First-principles data

formula  symmetry  method  maximum longitudinal piezoelectric coefficient e_33* [C m⁻²]  maximum d_33 over all directions [pC/N]  max. shear d coefficient [pC/N]  magnitude of d_h [pC/N]  highest longitudinal piezoelectric coefficient g [mV m/N]  max. coupling kt² [%]
BiTiRuO6  P312  r²SCAN and HSE06  0.74  6.7  15.5  0.0  14.3  0.4